Calculated properties

compound & space group & functional & remark & top zone-centre optical mode [cm^-1] \\
\hline
tetragonal WMoC & I4$_1$md, #109 & GGA-PBEsol & without LO-TO splitting & 743 \\